When Al₈O₇Cl₈ (#35) is calculated with rev-vdW-DF2, the unit-cell volume is 715.3 Å³ and the number of atoms in the cell is 46.

When ordered GaP₀.₅As₀.₅ (#156) is calculated with PET-OMat-S (machine-learned potential), the unit-cell volume (4 atoms) is 89.24 Å³.

We ran HSE06 on Cs₆AgAuO₂ (#187) and found that its unit-cell volume (10 atoms) is 423.1 Å³.

We ran r2SCAN on AgGaSnSiP4 (I-4) and found that its unit-cell volume is 342.1 Å³ and its number of formula units Z is 2.

We ran r2SCAN+rVV10 on Cs₂AgAuO₂ (#69) and found that its unit-cell volume is 1255 Å³ and its number of atoms in the cell is 48.

When MgCuGe (#129) is calculated with r2SCAN+rVV10, the unit-cell volume is 97.14 Å³ and the number of formula units Z is 2.

When PbCd₂SeTe₂ (#8) is calculated with PBEsol, the unit-cell volume (12 atoms) is 423.4 Å³.

When Nb₁₁RuSi₂₄ (#5) is calculated with r2SCAN, the unit-cell volume (Z = 2) is 1049 Å³ and the volume per atom is 14.57 Å³.